First-principles data

r2SCAN+rVV10 with HSE06 band edges gives lithium on the indium site in LiInSe<sub>2</sub> (Pna2<sub>1</sub>, no. 33) (in the growth that favours it most) a formation energy at the VBM for charge state 0 of 1.66 eV, a formation energy at the VBM for charge state -1 of 2.62 eV and a formation energy at the VBM for charge state -2 of 4.05 eV.
r2SCAN with HSE06 band edges gives a zinc self-interstitial in AgZnPO<sub>4</sub> (P2<sub>1</sub>/c, no. 14) (in the growth that favours it most) (remark: further charges may be stable) a formation energy at the VBM for charge state 0 of 3.40 eV.
r2SCAN with HSE06 band edges gives the sulfur vacancy in Cu<sub>2</sub>CdGeSe<sub>3</sub>S (Cm, no. 8) (in the growth that favours it most) (remark: further charges may be stable) a formation energy at the VBM for charge state 0 of 1.48 eV.
r2SCAN with HSE06 band edges gives vanadium replacing zinc in Zn<sub>2</sub>BeO<sub>3</sub> (Imm2, no. 44) (in the growth that favours it most) (remark: further charges may be stable) a formation energy at the VBM for charge state +3 of -4.52 eV, a formation energy at the VBM for charge state +2 of -3.44 eV and a formation energy at the VBM for charge state +1 of -1.71 eV.
r2SCAN with HSE06 band edges gives beryllium replacing boron in Ba<sub>4</sub>B<sub>2</sub>ON<sub>4</sub> (Cmce, no. 64) (in the growth that favours it most) (remark: further charges may be stable) a formation energy at the VBM for charge state 0 of 2.02 eV and a formation energy at the VBM for charge state -1 of 3.08 eV.
r2SCAN+rVV10 with HSE06 band edges gives hydrogen at an interstitial site in black P (in the growth that favours it most) a formation energy at the VBM for charge state +1 of 1.45 eV, a formation energy at the VBM for charge state 0 of 1.72 eV and a formation energy at the VBM for charge state -1 of 2.15 eV.
r2SCAN+rVV10 with HSE06 band edges predicts that the boron vacancy in hexagonal BN (in the growth that favours it most) has a formation energy at the VBM for charge state -3 of 18.43 eV.
r2SCAN with HSE06 band edges gives Zr on Cu's site in KCuZrS3 (Cmcm) (in the growth that favours it most) a formation energy at the VBM for charge state +3 of -1.28 eV and a formation energy at the VBM for charge state +1 of 0.88 eV.